Formula	Space group	Functional	Nearest neighbours (Mo–F) [Å]	Nearest neighbours (La–F) [Å]
LaMo2F11	Ibam	r²SCAN+U	1.99	2.41